Calculated properties

[r2SCAN] rhombohedral EuSrAsI (R3m, no. 160) (remark: another spin order may be lower): total magnetic moment = 7.0 μB per formula unit